Simulation summary

Calculations on cubic Rb2LiCmI6 in Fm-3m with r²SCAN+rVV10 yield a calculated band gap of 2.8 eV.

With CAM-B3LYP, we obtain for monoclinic KS8Sb5 in Pc (r2SCAN+rVV10 optimized structure) a calculated band gap of 4.8 eV. Experiment gives it an optical gap of 1.82 eV (crystalline).

Calculations on Rb5AgI4 in I4/mmm with HSE yield a calculated band gap of 2.2 eV.

Calculations on tetragonal Be4SeTe3 in P-4m2 (P = 6 GPa) with HSE yield a calculated band gap of 2.4 eV.

Calculations on monoclinic N4Na2O12Pd in P2_1/c with HSE yield a calculated band gap of 3.9 eV.

Calculations on monoclinic As3SbSe6 in P2_1/m (+0.8% [100] uniaxial strain) with MN15 yield a calculated band gap of 2.3 eV.

Calculations on InAl3As2Sb2 in R3m with r²SCAN yield a calculated band gap of 0.8 eV.

Calculations on C2Ti3 MXene in P6_3/mmc with r²SCAN yield a calculated band gap of 0.0 eV.